Simulation summary

- SrBa2O3(0 0 1) surface (space group No. 71), terminated by a half-occupied layer of SrO, with O beneath: r²SCAN theoretical gap at face 2.58 eV
- Ge4Te3Se (space group P2/c), (010) surface, ending in 2 Te over 2 Ge: r2SCAN+rVV10 theoretical gap at face 0.32 eV
- Ag2SrTe2(0001) surface (space group No. 164), Ag-terminated, with Te beneath: r2SCAN+rVV10 theoretical gap at face 1.26 eV
- BaSiO3 (space group C2/c), (11-1) surface, ending in O (out of SiO) over O, Si (out of SiO) and O: r²SCAN theoretical gap at face 4.17 eV
- LiGe2N3(1 1 0) surface (space group No. 36), LiGeN-terminated, with N beneath: r²SCAN theoretical gap at face 3.03 eV
- Ba2Zr7O16 (space group R-3), (11-23) surface, ending in 2 O over 3 O: r²SCAN theoretical gap at face 4.10 eV
- CuHPO4(10-11) surface (space group No. 148), Cu-terminated, with HO4 beneath: r²SCAN theoretical gap at face 1.35 eV